DFT results

Within rev-vdW-DF2, a SrPb2F6(001) slab (space group Immm) (18.6 Å film) is found to have a theoretical band gap of 4.10 eV.
Within HSE06 hybrid DFT, a pair made of an As-on-Si substitution and a N-on-O substitution (As_Si–N_O) in α-quartz SiO2 (remark: shallow levels aren't counted) is found to have a highest stable charge of 1 e.